| compound | space group | theory | remark | result |
|---|---|---|---|---|
| ordered Ta₀.₅Nb₀.₅MoP₂ | Pmm2 | MACE-MPA-0 (machine-learned potential) | - | volume of the conventional unit cell 118.1 Å³; number of atoms in the cell 8 |
| Sc₃InS₆ (scandium indium sulfide) | C2 | r²SCAN | - | cell volume V (40 atoms) 873.2 Å³ |
| Ti₆SiN₄ | Cmcm | r²SCAN | - | unit cell volume (44 atoms) 488.0 Å³; volume per atom 11.09 Å³ |
| In2Ti5O11 | P-1 | r2SCAN+U+rVV10 | - | unit-cell volume 597.6 Å³; number of formula units Z 2 |
| TaIrSn intermetallic | F4̄3m | r²SCAN | - | unit cell volume 237.6 Å³; number of formula units Z 4; volume per atom 19.80 Å³ |
| Rb₂Au₃TlAs₂ (rubidium gold thallium arsenide) | R3̄m | r2SCAN+rVV10 | - | cell volume (hexagonal axes, 24 atoms) 673.4 Å³; volume per atom 28.06 Å³ |
| CaGe₂Al₂ | P4/nmm | PET-OMat-S (machine-learned potential) | - | unit cell volume (Z = 2) 216.4 Å³ |
| C15 MgZn2 | Fd-3m | GGA-PBEsol | - | unit cell volume (24 atoms) 382.2 Å³ |
| ordered In₀.₅Al₀.₅P₀.₅Sb₀.₅ | Pmm2 | PBEsol+D3 | - | unit-cell volume (4 atoms) 105.5 Å³; volume per atom 26.38 Å³ |
| Zr₃Bi₂ intermetallic | R3̄m | LDA | - | unit cell volume (hexagonal axes, 30 atoms) 733.0 Å³ |
| BaGa₂Si₂O₈ | C2/c | r²SCAN | - | conventional cell volume 1536 Å³; number of formula units Z 8 |
| BaSrPdGa intermetallic | R3m | HSEsol | - | volume of the conventional unit cell (hexagonal axes) 428.0 Å³; number of atoms in the cell 12 |
| CuAgSn₆ intermetallic | R3̄ | HSE | - | unit cell volume (hexagonal axes) 591.0 Å³; number of formula units Z 3 |
| Tl₃OF | P2₁/m | r2SCAN+rVV10 | - | cell volume V (10 atoms) 242.8 Å³ |
| Al₃Ni intermetallic | Pm3̄m | GGA-PBE | - | cell volume V (4 atoms) 56.95 Å³; volume per atom 14.24 Å³ |
| TaAu₂Cu intermetallic | P4/mmm | PET-OMat-S (machine-learned potential) | - | unit cell volume 65.09 Å³; number of atoms in the cell 4; volume per atom 16.27 Å³ |
| MgHfGa₆ intermetallic | P4/mmm | optB86b-vdW | - | cell volume (8 atoms) 137.8 Å³ |
| CoPt₂Ni intermetallic | R3̄m | GGA-PBEsol | - | volume of the conventional unit cell (hexagonal axes, 12 atoms) 156.5 Å³ |
| Sc₄AlN₅ (scandium aluminum nitride) | R3̄m | GGA-PBEsol | - | unit cell volume (hexagonal axes) 318.5 Å³; number of formula units Z 3 |
| Ti₃ZnC₂ MAX phase | - | r²SCAN | - | cell volume V 150.7 Å³; number of formula units Z 2 |
| La₂TiGaS₆ (lanthanum titanium gallium sulfide) | Fm3̄m | SevenNet-l3i5 (machine-learned potential) | - | volume of the conventional unit cell 849.9 Å³; number of atoms in the cell 40; volume per atom 21.25 Å³ |
| BiZn(OH)Te₂·5H₂O | Cm | optB86b-vdW | - | unit cell volume 564.5 Å³; number of formula units Z 2 |
| Cd2Mn2SeTe3 | P3m1 | SevenNet-l3i5 (machine-learned potential) | - | conventional cell volume 203.3 Å³; number of formula units Z 1 |
| BiSc₂OsO₈ (bismuth scandium osmium oxide) | Cmmm | r²SCAN | - | cell volume V 296.2 Å³; number of formula units Z 2; volume per atom 12.34 Å³ |
| Cu2CdSiSe2Te2 | C2 | HSE | - | cell volume V (Z = 2) 406.4 Å³ |
| YIn₂S₃ (yttrium indium sulfide) | P3̄m1 | r²SCAN | - | unit cell volume (Z = 1) 148.1 Å³ |
| InGaPoSe₂ | Cc | PET-MAD-S 1.6+D3(BJ) (machine-learned potential) | - | cell volume 622.8 Å³; number of formula units Z 4; volume per atom 31.14 Å³ |
| SiF₄ | C2/c | PET-MAD-S 1.6+D3(BJ) (machine-learned potential) | - | conventional cell volume (Z = 4) 283.0 Å³ |
| TaMo intermetallic | Cmmm | PET-OMat-S (machine-learned potential) | - | unit cell volume 203.5 Å³; number of formula units Z 6 |
| Ba₂BiRhO₆ (barium bismuth rhodium oxide) | Fm3̄m | r²SCAN | - | unit cell volume 603.2 Å³; number of formula units Z 4 |
| AuCuSnBi intermetallic | P3m1 | GGA-PBEsol | - | conventional cell volume (Z = 1) 87.11 Å³; volume per atom 21.78 Å³ |
| β-Zn2V2O7 | C2/m | GGA-PBE | doubtful: it relaxed to a cell whose proportions differ from the given one's by over 8% | unit cell volume (Z = 2) 287.1 Å³ |